Calculated properties

hybrid DFT (HSE06) predicts that TaW<sub>2</sub>C<sub>2</sub> in Immm has a unit-cell volume of 119.0 Å³ and a number of formula units Z of 2.
DFT (r2SCAN) gives In4AlAs4Sb in Imm2 a cell volume of 569.8 Å³ and a number of formula units Z of 2.
DFT (r2SCAN) predicts that Ca<sub>2</sub>Pd<sub>2</sub>Al in C2/c has a cell volume V of 433.2 Å³, a number of formula units Z of 4 and a volume per atom of 21.66 Å³.
DFT (r2SCAN) predicts that Rb<sub>3</sub>TeO<sub>3</sub>F<sub>3</sub> in R3 has a unit-cell volume (hexagonal axes) of 571.5 Å³, a number of atoms in the cell of 30 and a volume per atom of 19.05 Å³.
DFT (r2SCAN) predicts that galena (lead(II) sulfide) has a unit cell volume of 213.3 Å³ and a number of formula units Z of 4.
r2SCAN+rVV10 predicts that GeSc<sub>2</sub>Te<sub>4</sub> in R-3m has a cell volume V (hexagonal axes, 21 atoms) of 611.0 Å³.
DFT (r2SCAN) gives SiCP<sub>2</sub> in Pmn2<sub>1</sub> a cell volume V of 118.6 Å³ and a number of atoms in the cell of 8.
DFT (r2SCAN) gives Ag<sub>4</sub>Zn<sub>5</sub>Ga in P4/mmm a unit cell volume of 156.7 Å³ and a number of formula units Z of 1.
MACE-MPA-0 (machine-learned potential) predicts that PtCoNiSi6 in Imm2 has a unit cell volume of 255.4 Å³, a number of formula units Z of 2 and a volume per atom of 14.19 Å³.
DFT-PBEsol predicts that ScWMo4 in C2/m has a unit cell volume of 191.0 Å³ and a number of atoms in the cell of 12.
PBE+D3 predicts that skutterudite iridium triantimonide has a volume of the unit cell (32 atoms) of 802.6 Å³.
DFT (r2SCAN) gives tetragonal AuNi2CrN in P4/mmm, #123 (remark: not the ground state; doubtful) a volume of the conventional unit cell of 58.30 Å³, a number of formula units Z of 1 and a volume per atom of 11.66 Å³.
MS0 gives Na2MgZrTe4 in P2/m a conventional cell volume of 232.2 Å³ and a number of atoms in the cell of 8.
PW91 gives nickel(II) oxide (NiO) in Fm-3m (remark: doubtful) a volume of the conventional unit cell of 71.89 Å³, a number of atoms in the cell of 8 and a volume per atom of 8.986 Å³.
DFT (r2SCAN) predicts that CsBeP in P4/nmm has a volume of the conventional unit cell of 148.8 Å³, a number of formula units Z of 2 and a volume per atom of 24.79 Å³.
PET-OMat-S (machine-learned potential) gives MnFe7 in P2/m a unit cell volume (Z = 1) of 90.17 Å³.
DFT (r2SCAN) gives EuPdIn2 in Cmcm a conventional cell volume of 377.0 Å³ and a number of formula units Z of 4.
DFT (r2SCAN) predicts that MgMnGa<sub>2</sub> in P4/mmm has a volume of the unit cell (4 atoms) of 64.88 Å³ and a volume per atom of 16.22 Å³.
r2SCANh gives Li<sub>2</sub>Zn<sub>3</sub>GeP<sub>4</sub> in P-42m a volume of the unit cell of 173.4 Å³ and a number of formula units Z of 1.
PET-MAD-S 1.6 (machine-learned potential) predicts that Ag2ZnSiSe2S2 in C2 has a cell volume of 357.7 Å³, a number of atoms in the cell of 16 and a volume per atom of 22.35 Å³.
DFT (r2SCAN) gives CsRb<sub>6</sub>Au<sub>2</sub>O in P1 a unit cell volume (Z = 1) of 503.5 Å³.
DFT-PBEsol gives hawleyite (cadmium sulphide) a conventional cell volume (Z = 4) of 198.6 Å³.
DFT (r2SCAN) gives Nb<sub>6</sub>CdSi in F4<sub>1</sub>32 a cell volume (Z = 8) of 1127 Å³.
DFT (r2SCAN) gives CuAgCdSiS<sub>2</sub>Te<sub>2</sub> in C2 a cell volume V of 398.0 Å³, a number of atoms in the cell of 16 and a volume per atom of 24.88 Å³.